{"formula": "hexagonal indium(III) nitride", "xc": "PET-MAD-S 1.6 (machine-learned potential)", "unit cell volume [Å³]": 62.19, "number of formula units Z": 2}
{"formula": "TiGeN2O", "sg": "Cc", "xc": "PBE", "volume of the conventional unit cell [Å³]": 316.6, "number of atoms in the cell": 20}
{"formula": "zinc-blende gallium(III) phosphide", "sg": "F-43m", "xc": "r2SCAN", "unit cell volume (8 atoms) [Å³]": 164.5}
{"formula": "CuNi2Si", "sg": "P4/mmm", "xc": "optB86b-vdW", "cell volume (Z = 1) [Å³]": 43.84}